r2SCAN run on Ce4OS6 in P63mc finished: formation energy = -2.47 eV/atom
r2SCAN run on NiRh3Ir12 in #123 finished: formation energy = 0.01 eV/atom
SCAN+rVV10 run on IrRuZnGa in F-43m finished: formation energy = -0.24 eV/atom
PBEsol run on Na2SrAsF in #123 finished: formation energy = -1.55 eV/atom